First-principles data

At the HSE06+D3 level, a nanosheet of InLiI4O12 in P-1 (2-layer stack) shows a cleavage energy of 0.47 J m-2.
At the DFT-r2SCAN level, In2TlRb3O6 in C2/m (evaluated at temperature T = 600 K) shows a phonon frequency at 50% of cumulative κ_lat (grain size 100 nm) of 65 cm-1 and a phonon frequency at 90% of cumulative κ_lat (grain size 100 nm) of 152 cm-1.
At the r²SCAN0 level, SrSeO4 in P21/c shows an E_f of -1.86 eV/atom. Experimentally, SrSeO4 (P21/c) has a formation enthalpy of -1.974 eV/atom (298 K).
At the DFT-HSE06 level, In3Ga3N2P2As2 in P1 shows a volume of 19.9 Å³/atom.
According to r²SCAN+rVV10, Hg3TlCl7 in C2/m has a distance between the nearest mercury and chlorine atoms of 2.34 angstrom and a distance between the nearest thallium and chlorine atoms of 3.15 angstrom.
According to r²SCAN+rVV10, C12H16N2O4Se in C2 has an energy above hull (E_hull) of 235 meV atom⁻¹, a cohesive energy (E_coh) of 4.63 eV/atom and a D_calc of 1.65 g/cm3.
At the r²SCAN+rVV10 level, C6H9Br2IN2 in P-1 shows an energy separation ΔE to the next valence band of 0.00 eV.
According to r²SCAN+rVV10, AgPd2AuF8 in P-1 has an energy above hull (E_hull) of 106 meV atom⁻¹, a cohesive energy (E_coh) of 3.17 eV/atom, a D_calc of 6.71 g/cm3 and a formation energy with SOC of -1.262 eV/atom.
According to DFT-PBEsol, Sc4S in R-3m (external pressure of 2 GPa) has a volume of 21.2 Å³/atom.
At the DFT-r2SCAN level, CuFr2H3 in C2/c shows a me* (5° from a*) of 0.44 mₑ, an electron effective mass me* along the b direction of 0.46 mₑ and an electron m* at 5° relative to the c axis of 1.8 mₑ.
At the DFT-r2SCAN level, Al2Au6Ag in C2/m shows an Ag 4d orbital occupancy per atom of 9.9, an occupied Ag 4d band centre relative to EF of -4.39 eV, an Au 5d orbital occupancy per atom of 9.7, an occupied Au 5d band centre relative to EF of -4.76 eV, an Al 3p orbital occupancy per atom of 2.3 and an occupied Al 3p band centre relative to EF of -4.28 eV.
According to r²SCAN+rVV10, F-43m ErNiSb(110) on R3c BiAlO3(11-20) has a minimum distance across the interface d_min of 2.02 angstrom.
According to r²SCAN+rVV10, WOTe7Br5 in Pcca has an E_f of -0.47 eV/atom.
According to r²SCAN+D3(BJ)-ATM, YCsS2O8 in P-3m1 (cell parameters taken from CsScS2O8) has a lowest zone-centre optic mode frequency (negative when imaginary) of -120.7 cm-1, an average high-frequency dielectric constant of 2.427, a n_avg (long-wavelength limit, mean over directions) of 1.558 and a signed birefringence (nε − nω) of 0.004.
At the r²SCAN+rVV10 with HSE06 band edges level, a strontium metasilicate (10-1)/hafnium germanate (001) heterostructure shows an Ev(SrSiO3) - Ev(HfGeO4) of 0.02 eV and an Ec(SrSiO3) - Ec(HfGeO4) of 0.23 eV.
At the TPSS level, Sc3SnN2 in P63/mmc (at 6 GPa) shows a reflectivity at 589 nm of 53.87 %, a RI at 589 nm of 2.708, a RI at 193 nm of 1.678 and an optical extinction coefficient at a wavelength of 193 nm of 1.892.
At the vdW-DF-cx level, Pb2Tl2S3 in C2/m (-1% isotropic strain within the (001) plane) shows a strain energy of 1.191 meV atom⁻¹ and a direction-averaged in-plane stress σip (positive for tension) of -0.686 GPa.
At the r²SCAN+rVV10 level, Cs4K3BaCl8 in R-3m shows a ρλ along the worst axis of 59.5 ×10⁻¹⁶ Ω m².
According to r²SCAN + spin-orbit coupling, hole-type charge carriers in WBa2S5 in I4mm (remark: The undoped crystal's own electrons and holes change the coefficient by 10 μV/K or more up to 10¹⁸ per cm³ at 600 K and up to 10¹⁹ at 900 K, and the second set's often at heavier doping and lower temperature too. Those values hang on the gap, and on giving electrons and holes the same relaxation time. r2SCAN usually makes a gap too narrow. HSE06 gives these bands a gap of 1.20 eV) has a (PF/τ)_max (300 K) of 4.9 ×10¹⁰ W/(m K² s), a (PF/τ)_max (600 K) of 16 ×10¹⁰ W/(m K² s) and a (PF/τ)_max (900 K) of 30 ×10¹⁰ W/(m K² s).
According to r²SCAN + spin-orbit coupling, AuBiSeS in R3m (remark: The undoped crystal's own electrons and holes change the coefficient by 10 μV/K or more up to 10¹⁹ per cm³ at 600 K and up to 10²⁰ at 900 K, and the second set's often at heavier doping and lower temperature too. Those values, of which some even have their sign reversed, hang on the gap, and on giving electrons and holes the same relaxation time. r2SCAN usually makes a gap too narrow. HSE06 gives these bands a gap of 0.71 eV) has a Seebeck coefficient Sa of the undoped material at 300 K of -462 uV/K, a Seebeck coefficient Sa of the undoped material at 600 K of -243 uV/K, a Seebeck coefficient Sa of the undoped material at 900 K of -174 uV/K, an intrinsic c-axis thermopower at 300 K of 521 uV/K, an intrinsic c-axis thermopower at 600 K of 429 uV/K and an intrinsic c-axis thermopower at 900 K of 400 uV/K.
According to DFT-r2SCAN, Pb_Ge in Ge2N2O in Cmc2_1 (substitution level 1/12) has a lattice parameter a of 9.448 angstrom, a unit-cell edge length b of 5.823 angstrom, a cell parameter along the c axis of 5.182 angstrom, a mean dopant–neighbour distance over the 4 closest atoms of 2.087 angstrom and a ΔV_atom/V_atom of 3.269 %.
According to PBEsol+DMFT at 600 K with a fixed double counting, GaFe14Si in P4/mmm has a minimum of the magnetic-ion character at the VBM and at the CBM (DMFT, 0 if gapless or if the gap is set by a wide band) of 0.00 % and a site-averaged persistent magnetic moment μ_Fe in DMFT of 1.60 μB.
At the DFT-r2SCAN level, 8H-ZnS (remark: signs depend on the cell's orientation) shows a Pockels coefficient r33 of -2.07 pm/V, a Pockels coefficient r13 of 1.01 pm/V and a Pockels coefficient r51 of 1.00 pm/V.
At the r²SCAN + spin-orbit coupling level, HgBeSe2 in P-4m2 shows a r2SCAN-calculated gap including spin-orbit effects of 0.88 eV.
At the DFT-r2SCAN level, Ta2Ni/AlGaAs2(001) shows an interfacial energy per unit area (γ_int) of 0.80 J m-2.
According to DFT-r2SCAN, AlMn2LaMg in I-4m2 (remark: doubtful: it relaxed to a cell whose proportions differ from the given one's by over 8%) has a net magnetization of 1.43 μB/atom.
At the r²SCAN + spin-orbit coupling level, Sr8P5F in I-4 shows an electrical conductivity per relaxation time σ/τ of the undoped material at 900 K of 0.0012 ×10¹⁸ per Ω m s.
According to r²SCAN+U, PuNiBiO6 in P-31c has a ΔE to next VB (same spin) of 0.45 eV.
At the DFT-PBEsol level, Cu3Hf2Sc in P4/mmm (cell parameters taken from ScHf2Rh3) shows a ρλ along the c-axis of 12.08 10⁻¹⁶ Ω m².
According to DFT-HSE06, La6As2SbBi3 in C2/m has a theoretical VBM–CBM gap of 0.00 eV.
According to DFT-r2SCAN, YMgAgAl in F-43m has an average Bader volume per Y atom of 16.6 Å3, an average Bader volume per Mg atom of 6.8 Å3, an average Bader volume per Ag atom of 29.5 Å3 and an average Bader volume per Al atom of 31.0 Å3.
At the DFT-r2SCAN level, PdPbIO6 in C2 shows an n-type DOS effective mass of 3.1 mₑ, an effective density of states in the conduction band at 300 K of 1.4e+20 per cm³, an energy distance to the next-lowest conduction band with the same spin orientation of 0.29 eV, an effective mass of holes of 3.1 mₑ, a hole density-of-states effective mass of 2.9 mₑ and a valence band effective density of states Nv at 300 K of 1.2e+20 per cm³.